Computed values

| formula | symmetry | system | functional | remark | result |
|---|---|---|---|---|---|
| Hf (hafnium) | P63/mmc | - | r2SCAN meta-GGA | - | plasma frequency along the a axis 4.8 eV; ωp (E ∥ c) 3.6 eV |
| PtS (platinum(II) sulfide) | P42/mmc | -1.5% uniaxial strain along [100], other dimensions held | r2SCAN meta-GGA | without LO-TO splitting | highest phonon wavenumber at q = 0 (without LO–TO splitting) 482 cm^-1 |
| V2CrRu | P4/mmm | - | r2SCAN meta-GGA | - | DOS at the Fermi level 0.54 per eV per atom |
| Mg2YAg | F-43m | - | PET-OMAD-S (machine-learned potential) | - | ΔEf -0.2 eV per atom |
| Cs2Li2GeO4 | P-1 | - | r2SCAN meta-GGA | - | specific heat cv at 298 K 0.428 J/g·K |
| NiRhF6 | R-3 | on the lattice of GeRhF6 | DFT (PBEsol) | - | mean nearest-neighbour (NN) spacing 1.945 Å; mean bond length between the Ni site and its 6 nearest neighbours 1.956 Å |
| Bi2WO4(TeO3)2 | C2/c | O vacancy defect (Vac_O), site 8f at 0.0 0.1 0.9 | DD-RSH-CAM | - | (0/2+) CTL above the VBM 2.57 eV; (0/2+) CTL below the CBM 2.02 eV; (2−/0) CTL above the VBM 4.35 eV; (2−/0) CTL below the CBM 0.23 eV |
| monoclinic SrAl4O7(110) covered by tetragonal Zr2Si(101) | - | - | r2SCAN+rVV10 with HSE06 band edges | this method failed a lab check: a barrier's change between two metals on one substrate | Schottky barrier Φn 1.19 eV; Schottky barrier Φp 4.40 eV |
| wurtzite-derived Mg2SbN3 | - | - | r2SCAN+D3(BJ) | - | low-frequency dielectric constant 9 |
| Au4GaBi2Sb | P2/m | - | r2SCAN meta-GGA | - | D(EF) with spin-orbit interaction 0.42 per eV per atom |
| Fe2TiO5 (ferric titanate) | C2/c | - | r2SCAN+U | - | shear modulus of elasticity 89 GPa; Young's modulus E 233 GPa |
| MgSn4 | I4/mmm | - | r2SCAN meta-GGA | - | compression modulus 45 GPa |
| FeCo5Ge2(100) slab | P4/mmm | - | RPBE | - | energy of hydrogen adsorption with the revised Perdew–Burke–Ernzerhof (RPBE) functional -0.58 eV; OH adsorption energy using the revised PBE functional of Hammer, Hansen and Nørskov -0.16 eV; H adsorption energy minus OH adsorption energy (RPBE) -0.42 eV |
| CaAlO(BO3) | Ccc2 | Be at the B position (Be_B) | r2SCAN with HSE06 band edges | - | ZPL of the conduction-band-to-defect transition (initial charge state 0) 4.82 eV; lattice relaxation energy for electron capture by the 0 charge state 1.47 eV; ⟨ħω⟩ (e⁻ capture, initial q = 0) 73 meV; lower limit of the Huang-Rhys parameter for electron capture at q = 0 20.2; classical activation energy for non-radiative electron capture by a centre of charge 0 1.91 eV; Eem (radiative e⁻ capture, initial charge 0) 3.35 eV |
| ZrCuAuAl | P63mc | - | r2SCAN meta-GGA | - | reflectance (λ = 450 nm) 52 %; reflectance (λ = 550 nm) 51 %; reflectance (λ = 633 nm) 47 %; reflectance (λ = 650 nm) 47 % |
| Ra4NiRe2O12 | R-3m | - | r2SCAN+U | - | magnitude of the Ni spin magnetic moment with spin-orbit coupling 1.74 Bohr magnetons; total ms (with SOC) 2.00 μB per formula unit |
| C15HF11N2O2 | Cmc21 | - | r2SCAN+rVV10 | - | mean atoms-in-molecules (AIM) basin volume for C 7.4 Å3; mean atoms-in-molecules (AIM) basin volume for H 5.0 Å3; mean atoms-in-molecules (AIM) basin volume for O 18.2 Å3; mean atoms-in-molecules (AIM) basin volume for N 10.9 Å3; mean atoms-in-molecules (AIM) basin volume for F 15.3 Å3 |
| Sc5InGa4 | P4/mmm | - | r2SCAN meta-GGA | - | number of electrons in occupied 4s states per Ga atom 1.2; occupied Ga 4s band centre relative to EF -6.81 eV; number of electrons in occupied 4p states per Ga atom 2.4; occupied Ga 4p band centre relative to EF -2.76 eV |
| Cs2KBaPb2Po(CO3)2F3 | P3m1 | - | r2SCAN meta-GGA | - | average volume per atom 22 Å3/atom |
| K2CeTe3O12 | R-3m | - | r2SCAN shifted to the HSE06 gap | - | n(0) 1.81; electronic part of the relative permittivity (εel) 3.28; refractive index n (λ = 589 nm) 1.85; optical anisotropy Δn in the long-wavelength limit 0.053; birefringence value (Δn) at λ = 589 nm 0.061; V-number 25 |
| rutile magnesium fluoride | - | at 600 K | r2SCAN meta-GGA | - | median mean free path of heat carriers 5.9 nm; v_median of heat-carrying phonons 3.9 km s⁻¹; median relaxation time τ of the heat carriers 1.6 ps |
| Bi3Te2Cl10 | P-1 | - | r2SCAN+rVV10 shifted to the HSE06 gap | - | n(0) 2.35; electronic part of the relative permittivity (εel) 5.52; refractive index n (λ = 589 nm) 2.13; optical anisotropy Δn in the long-wavelength limit 0.306; birefringence value (Δn) at λ = 589 nm 1.018; direct absorption edge (α = 1 μm⁻¹) 1.76 eV |
| Hg2PoS | R3m | - | r2SCAN+rVV10 | - | ΔEf 0.0 eV per atom |
| La2Ni9Al | Cmmm | - | r2SCAN meta-GGA | - | unscreened plasma frequency 2.95 eV; root-mean-square Fermi velocity 2.62 ×10⁵ m/s; resistivity–mean free path product (ρλ) 16.8 ×10⁻¹⁶ Ω m²; min. plasma freq. 2.84 eV; largest intraband plasma frequency 3.12 eV; figure of merit ρλ along the optimal transport axis 16.2 ×10⁻¹⁶ Ω m² |